Crystal & Symmetry & System & Functional & Result \\
\hline
Hf$_{2}$S & P6$_{3}$/mmc & - & optB86b-vdW & net magnetic moment 0.00 μB/atom \\
Sc$_{2}$Zr$_{3}$TaN$_{6}$ & C2/m & - & r2SCAN meta-GGA & permittivity at 633 nm (ε1) -12; permittivity at 633 nm (ε2) 2.4 \\
Mg3PtAg & Cmcm & - & r2SCAN meta-GGA & width of hyperbolic range 0.00 eV; mean interband ε2 from 800 to 2500 nm 36 \\
La$_{2}$ZrZn & P4mm & - & r2SCAN meta-GGA & nearest neighbours (Zr–Zn) 2.86 Å; nearest neighbours (La–Zn) 3.27 Å; nearest neighbours (La–Zr) 3.45 Å \\
Ba$_{2}$ZnV$_{2}$O$_{8}$ & P2$_{1}$/c & - & HSE06 hybrid DFT & computed least direct gap 5.16 eV; computed band gap with spin-orbit coupling 5.15 eV \\
CaLaMgTaO$_{6}$ & Pc & - & r2SCAN meta-GGA & gap slope with pressure 7.4 meV/GPa; computed gap slope with log volume -1.14 eV; computed least direct gap slope with log volume -0.53 eV; hydrostatic bulk modulus 153 GPa \\
TiTaMo$_{5}$ & Fmm2 & - & MACE-MPA-0 (machine-learned potential) & lowest optical phonon at the zone centre (negative if imaginary) 50.63 cm⁻¹ \\
Ba3TiS5 & I4/mcm & interstitial S & r2SCAN+rVV10 with HSE06 band edges & emission width at 300 K (hole capture at charge -2) 0.53 eV \\
CH3LiO3 & Pna21 & - & r2SCAN and r2SCAN+rVV10 & static dielectric constant 3.9 \\
(NH4)2Mg(SO4)2·6H2O & P21/c & - & r2SCAN+rVV10 & electrons per atom (filled shells, O 2p) 5.0; band centre from the valence band top (filled shells, O 2p) -2.78 eV \\
Na$_{8}$PbO$_{6}$ & R$\bar{3}$ & - & r2SCAN meta-GGA & electron mass (in the ab plane) 0.40 m_e; electron mass (along c) 0.38 m_e \\
Ag$_{2}$SO$_{3}$ (010) surface & P2$_{1}$/c & terminated by Ag over Ag and O & r2SCAN meta-GGA & outer atoms move out from slab middle (Ag) -0.84 Å \\
YNiIn6 & P4/mmm & - & r2SCAN meta-GGA & reflectance (450 nm) 65 %; reflectance (550 nm) 65 %; reflectance (633 nm) 65 %; reflectance (650 nm) 64 % \\
Ca$_{2}$ScMoO$_{6}$ & P2$_{1}$/c & - & r2SCAN+U & quadrupole coupling size (Sc) 16.7 MHz; highest NQR line (Sc) 3.56 MHz; field gradient Vzz (Mo) 7.63 ×10²¹ V/m²; field gradient's asymmetry (Mo) 0.26; quadrupole coupling size (Mo) 4.06 MHz; highest NQR line (Mo) 1.20 MHz \\
molybdenum ditelluride (001) (P2$_{1}$/m) on lutetium orthovanadate (100) (I4$_{1}$/amd), coincidence cell 2 & - & - & r2SCAN+rVV10 & shortest distance across 3.03 Å; interface dipole -0.178 eV \\
C$_{18}$H$_{18}$O$_{6}$Zn & C2 & - & r2SCAN+rVV10 & elastic constant (C44) 15.4 GPa; elastic constant (C55) 5.8 GPa; elastic constant (C66) 3.1 GPa; elastic constant (C15) 1.9 GPa; elastic constant (C25) 0.1 GPa; elastic constant (C35) 0.2 GPa \\
Cu$_{3}$Au(111) coating on Al-terminated 211 MAX-type vanadium aluminum carbide (0001) & - & - & r2SCAN+rVV10 & work of separation 3.16 J/m²; work of adhesion (at most twice the metal's surface energy) 3.16 J/m²; contact angle 20 degrees; spacing 2.17 Å \\
Ta$_{2}$PdGa$_{3}$ & P6$_{3}$/mmc & - & r2SCAN meta-GGA & interband ε2 (0.5 eV) 48; interband ε2 (0.75 eV) 46; interband ε2 (1 eV) 36; interband ε2 (1.25 eV) 36; interband ε2 (1.5 eV) 26; interband ε2 (2 eV) 19 \\
CdPtPd$_{2}$ & P4/mmm & - & PET-OMat-S (machine-learned potential) & elastic constant C44 73.71 GPa; Poisson's ratio (Hill average) 0.378; longitudinal speed of sound in a polycrystal 3.954 km/s; transverse speed of sound in a polycrystal 1.750 km/s; elastic Debye temperature 231.6 K \\
K$_{2}$ReOBr$_{5}$ & I4mm & - & r2SCAN+rVV10 & field gradient Vzz (K) 0.59 ×10²¹ V/m²; field gradient's asymmetry (K) 0.08; quadrupole coupling size (K) 0.856 MHz; highest NQR line (K) 0.428 MHz; field gradient Vzz (Re) 16.9 ×10²¹ V/m²; field gradient's asymmetry (Re) 0.00 \\
HfFeIrAl & F-43m & - & r2SCAN meta-GGA & nearest neighbours (Fe–Al) 2.66 Å; nearest neighbours (Hf–Fe) 2.66 Å; nearest neighbours (Hf–Ir) 2.66 Å \\
Sr$_{2}$Bi$_{2}$O$_{5}$ & Pnma & - & r2SCAN meta-GGA & strongest Raman line 132 cm-1; strongest Raman line percent of area 23; strongest Raman line efficiency 460 ×10⁻⁹ per cm per sr; total Raman efficiency 2000 ×10⁻⁹ per cm per sr; mean electronic permittivity 4.13 \\
Na$_{2}$CdFeCl$_{6}$ & P1 & - & r2SCAN+U & energy above hull 29 meV/atom; density 3.05 g/cm³ \\
SrCa$_{2}$O$_{3}$ & P$\bar{3}$m1 & at a pressure of 4 GPa & HSE06 hybrid DFT & computed smallest direct gap 5.251 eV \\
β-B$_{2}$O$_{3}$ & - & temperature: 600 K & r2SCAN meta-GGA & lattice thermal conductivity (a) 42 W/(m K); lattice thermal conductivity (b) 35 W/(m K); lattice thermal conductivity (c) 41 W/(m K) \\
LaAs$_{2}$ & P2$_{1}$/c & - & r2SCAN+rVV10 & rms displacement at 298 K (La, a) 0.079 Å; rms displacement at 298 K (La, b) 0.082 Å; rms displacement at 298 K (La, c) 0.080 Å; rms displacement at 298 K (As, a) 0.090 Å; rms displacement at 298 K (As, b) 0.088 Å; rms displacement at 298 K (As, c) 0.087 Å \\
LaPt$_{3}$Au & Imm2 & - & HSE06 hybrid DFT & computed band gap 0.00 eV \\
Ba3Bi4O9 & R32 & - & MACE-MPA-0 (machine-learned potential) & lowest optical phonon at the zone centre (negative if imaginary) 40.76 cm⁻¹ \\
ZnHf$_{2}$Zr$_{3}$Ta$_{2}$O$_{16}$ & P1 & - & r2SCAN meta-GGA & volume 10.8 Å³/atom \\
Li$_{3}$FeAl$_{2}$O$_{6}$ & C2/m & - & HSE06 hybrid DFT & sizes of the largest moments within atomic spheres (Fe) 4.03 μB; sizes of the largest moments within atomic spheres (O) 0.11 μB \\
ZnAlCrO$_{4}$ & Imma & temperature: 300 K & r2SCAN+U & lattice thermal conductivity (a) 31 W/(m K); lattice thermal conductivity (b) 35 W/(m K); lattice thermal conductivity (c) 35 W/(m K) \\
V8N & P42/mnm & - & r2SCAN meta-GGA & highest mode slope 4.2 cm-1/GPa; highest mode Gruneisen parameter 1.26; least Gruneisen parameter of modes from 50 cm-1 0.75; bulk modulus 215 GPa \\